DFT results

r2SCAN run on LiBaNbO₄ [P4/nmm, no. 129] finished: unit cell volume = 187.2 Å³, number of atoms in the cell = 14, volume per atom = 13.37 Å³
MACE-MPA-0 (machine-learned potential) run on CaMnSb₂ [P4/nmm, no. 129] (remark: not the ground state) finished: unit cell volume = 202.9 Å³, number of formula units Z = 2, volume per atom = 25.36 Å³
SevenNet-l3i5 (machine-learned potential) run on Ca₅Ir₃S₁₂ [P-62m, no. 189] finished: unit cell volume (Z = 1) = 420.9 Å³
rMS-RPBEl run on Rb₂NaInBr₄ [P2/m, no. 10] finished: unit cell volume = 326.5 Å³, number of formula units Z = 1
HSE06 run on ScZrFeGe2 [C2/m] finished: unit cell volume (Z = 4) = 334.4 Å³
PBEsol run on Ta5Cr3 [P4/mmm] finished: unit cell volume (Z = 1) = 121.6 Å³
r2SCAN run on LaGaN2 [P3121] finished: unit cell volume = 182.6 Å³, number of atoms in the cell = 12
PBE run on HfV3O8 [Immm] finished: unit cell volume (24 atoms) = 255.9 Å³, volume per atom = 10.66 Å³
PET-MAD-S 1.6 (machine-learned potential) run on CdMg3S3Se [Amm2] finished: unit cell volume = 386.9 Å³, number of atoms in the cell = 16, volume per atom = 24.18 Å³
r2SCAN run on Ra₃Ga [P6₃/m, no. 176] finished: unit cell volume = 401.8 Å³, number of atoms in the cell = 8
PBEsol run on ErVO3 [Pm-3m] finished: unit cell volume (Z = 1) = 53.55 Å³
rMS-RPBEl run on Mg₂SeTe [R3m, no. 160] finished: unit cell volume (hexagonal axes) = 371.7 Å³, number of atoms in the cell = 12